{"formula": "LiMn2S4", "sg": "Fd-3m", "xc": "r2SCAN meta-GGA", "remark": "the magnetic order is undecided", "magnetic moment [μB per formula unit]": 0.00}
{"formula": "GaAlSb2", "sg": "P-4m2", "xc": "HSEsol", "magnetic moment [μB per formula unit]": 0.00}
{"formula": "LaVP2", "sg": "F-43m", "xc": "r²SCAN+rVV10", "magnetic moment [μB per formula unit]": 0.00}
{"formula": "GdIn3O6", "sg": "Pca21", "xc": "r2SCAN meta-GGA", "remark": "the magnetic order is undecided", "magnetic moment [μB per formula unit]": 0.00}
{"formula": "CuZrWO6", "sg": "P4_2nm", "xc": "HSE06 hybrid DFT", "remark": "another spin order may be lower", "magnetic moment [μB per formula unit]": 1.00}
{"formula": "CoPd3Ni4", "sg": "I4/mmm", "xc": "WC", "magnetic moment [μB per formula unit]": 5.55}
{"formula": "Mg2HfTi2C2O3", "sg": "R-3m", "xc": "r2SCAN meta-GGA", "magnetic moment [μB per formula unit]": 0.00}
{"formula": "NdAlB4", "sg": "Cmmm", "xc": "r2SCAN meta-GGA", "remark": "4f moments left out", "magnetic moment [μB per formula unit]": 0.00}
{"formula": "Cu2ZnTiS4", "sg": "I-4", "xc": "HSE06 hybrid DFT", "magnetic moment [μB per formula unit]": 0.00}
{"formula": "TiSnO4", "sg": "Cmmm", "xc": "r²SCAN+rVV10", "magnetic moment [μB per formula unit]": 0.00}
{"formula": "Bi6AsO12", "sg": "R-3", "xc": "r2SCAN meta-GGA", "magnetic moment [μB per formula unit]": 0.00}
{"formula": "Zn2HfGeO6", "sg": "C2/m", "xc": "r2SCAN meta-GGA", "magnetic moment [μB per formula unit]": 0.00}
{"formula": "NiV2O6", "sg": "C2/m", "xc": "r2SCAN meta-GGA", "remark": "the magnetic order is undecided", "magnetic moment [μB per formula unit]": 0.00}
{"formula": "BeZn2As2", "sg": "P-4m2", "xc": "r2SCAN meta-GGA", "magnetic moment [μB per formula unit]": 0.00}
{"formula": "GaPaCl5", "sg": "C2/c", "xc": "r²SCAN+rVV10", "magnetic moment [μB per formula unit]": 0.00}
{"formula": "BeAl2SiN4", "sg": "Pc", "xc": "HSE06 hybrid DFT", "magnetic moment [μB per formula unit]": 0.00}
{"formula": "KCuGaF6", "sg": "Pnma", "xc": "r²SCAN+U", "magnetic moment [μB per formula unit]": 0.00}
{"formula": "BaMnSbF", "sg": "P4/nmm", "xc": "r²SCAN+rVV10", "magnetic moment [μB per formula unit]": 0.00}
{"formula": "LiCrTcO4", "sg": "P4_122", "xc": "r²SCAN+U", "magnetic moment [μB per formula unit]": 0.00}
{"formula": "Lu2(O2)F4", "sg": "P-1", "xc": "r2SCAN meta-GGA", "magnetic moment [μB per formula unit]": 0.00}
{"formula": "MnCo2Al", "sg": "Fm-3m", "xc": "PBEsol+SOC", "magnetic moment [μB per formula unit]": 4.02}
{"formula": "Ti3Hg2B4", "sg": "P-3m1", "xc": "r2SCAN meta-GGA", "magnetic moment [μB per formula unit]": 0.00}
{"formula": "ZnFeO2", "sg": "Pmmm", "xc": "rSCAN", "magnetic moment [μB per formula unit]": 0.00}
{"formula": "Li2VCoP2", "sg": "P-4m2", "xc": "revPBE", "remark": "another spin order may be lower", "magnetic moment [μB per formula unit]": 0.96}
{"formula": "LiFe6Ge3Si", "sg": "R3m", "xc": "DFT (PBEsol)", "remark": "another spin order may be lower", "magnetic moment [μB per formula unit]": 10.75}
{"formula": "CsNiTe3", "sg": "P6_3/mmc", "xc": "r²SCAN+rVV10", "magnetic moment [μB per formula unit]": 0.00}
{"formula": "KNp2Se6", "sg": "Immm", "xc": "r2SCAN meta-GGA", "remark": "another spin order may be lower", "magnetic moment [μB per formula unit]": 7.00}
{"formula": "Ba2AcBiO6", "sg": "I4/m", "xc": "HSE06 hybrid DFT", "magnetic moment [μB per formula unit]": 0.00}
{"formula": "Sc2NiSi2", "sg": "C2/m", "xc": "r2SCAN meta-GGA", "magnetic moment [μB per formula unit]": 0.64}
{"formula": "BaUO2F4", "sg": "P-1", "xc": "r2SCAN meta-GGA", "magnetic moment [μB per formula unit]": 0.00}
{"formula": "Cr3Mn8Si8", "sg": "Pnma", "xc": "r2SCAN meta-GGA", "magnetic moment [μB per formula unit]": 0.00}
{"formula": "TlSiSe3", "sg": "R-3", "xc": "r²SCAN+rVV10", "magnetic moment [μB per formula unit]": 0.00}